DFT results

According to MACE-MPA-0 (machine-learned potential), CdTe (#160) has a unit cell volume (hexagonal axes) of 663.2 Å³ and a number of formula units Z of 9. At the HSE06+D3 level, Sb4SSe3Te2 (R3m) shows a unit cell volume (hexagonal axes) of 846.4 Å³ and a number of formula units Z of 3. At the r2SCAN meta-GGA level, CoPt2Fe2 (I4mm) shows a unit cell volume of 133.3 Å³ and a number of atoms in the cell of 10. At the HSE06 hybrid DFT level, MgB2GeO6 (#148) shows a unit cell volume (hexagonal axes, 30 atoms) of 260.7 Å³.